First-principles data

- Hf4C2BiAs in P-6m2, no. 187: r2SCAN energy above hull 50 meV/atom, cohesive energy 6.61 eV/atom, states at Fermi level 0.39 per eV per atom, unenhanced Sommerfeld coefficient 7.44 mJ/(mol K²), density 12.49 g/cm³, formation energy with spin-orbit coupling -0.878 eV/atom
- AuTa4C2P in P-6m2, no. 187: r2SCAN energy above hull 36 meV/atom, cohesive energy 7.40 eV/atom, states at Fermi level 0.36 per eV per atom, unenhanced Sommerfeld coefficient 6.72 mJ/(mol K²), density 14.34 g/cm³, formation energy with spin-orbit coupling -0.670 eV/atom
- Y2SiO5 in Pnma, no. 62: r2SCAN vibrational entropy (50 K) 6.4 J/(mol K), vibrational entropy (100 K) 29.6 J/(mol K), vibrational entropy (200 K) 86.4 J/(mol K), vibrational entropy (298 K) 138.4 J/(mol K), vibrational entropy (600 K) 253.6 J/(mol K), vibrational entropy (1000 K) 349.6 J/(mol K)
- Ti5Ga2Sb2 in Cmce: r2SCAN energy above hull 31 meV/atom, cohesive energy 4.36 eV/atom, states at Fermi level 0.67 per eV per atom, unenhanced Sommerfeld coefficient 14.31 mJ/(mol K²), density 6.31 g/cm³, formation energy with spin-orbit coupling -0.565 eV/atom